Computed values

rVV10 gives Bi4Te4SeS in P2/m a cell volume (10 atoms) of 334.4 Å³.
r2SCAN+rVV10 gives orthorhombic CrCsFeTe3 in Cmcm a cell volume of 752.2 Å³, a number of formula units Z of 4 and a volume per atom of 31.34 Å³.
DFT-r2SCAN predicts that hexagonal Cu3LaNi2 in P6/mmm has a cell volume of 88.14 Å³, a number of formula units Z of 1 and a volume per atom of 14.69 Å³.
DFT (LDA) predicts that ZnO in F-43m has a cell volume of 92.01 Å³ and a number of atoms in the cell of 8.
SevenNet-l3i5 (machine-learned potential) predicts that Mg2ZnO3 in P-3m1 has a cell volume of 58.91 Å³, a number of formula units Z of 1 and a volume per atom of 9.818 Å³.
HISS predicts that tetragonal CoRu5Ta2 in I4/mmm has a cell volume (16 atoms) of 220.4 Å³ and a volume per atom of 13.77 Å³.
HSEsol gives tetragonal CdCu2Se4Si in I-4 a cell volume (16 atoms) of 352.5 Å³.
DFT-PBEsol gives tetragonal CuHgZr2 in P4/mmm a cell volume of 74.13 Å³ and a number of atoms in the cell of 4.
DFT-PBEsol predicts that Hf2Zr2CN3 in R-3m has a cell volume (hexagonal axes, Z = 3) of 283.2 Å³ and a volume per atom of 11.80 Å³.
DFT-r2SCAN predicts that monoclinic Co8NiPd2 in C2/m has a cell volume of 255.5 Å³ and a number of atoms in the cell of 22.
PET-MAD-S 1.6 (machine-learned potential) predicts that tetragonal As4SiSnZn2 in I-42m has a cell volume of 372.5 Å³ and a number of formula units Z of 2.
DFT-r2SCAN predicts that rhombohedral C2STa3 in R3m has a cell volume (hexagonal axes) of 225.5 Å³ and a number of atoms in the cell of 18.
DFT-r2SCAN gives hexagonal B2Ni7Tb3 in P6_3/mmc a cell volume (Z = 2) of 313.9 Å³ and a volume per atom of 13.08 Å³.
DFT-r2SCAN gives Dion–Jacobson LaNb2O7Rb in P4/mmm a cell volume of 168.5 Å³, a number of atoms in the cell of 11 and a volume per atom of 15.32 Å³.
DFT-r2SCAN gives tetragonal Nb4NiRh4 in I4/mmm a cell volume of 273.1 Å³, a number of formula units Z of 2 and a volume per atom of 15.17 Å³.
DFT-r2SCAN gives tetragonal Al3CrN32Zr24 in I4/mmm a cell volume of 1463 Å³ and a number of atoms in the cell of 120.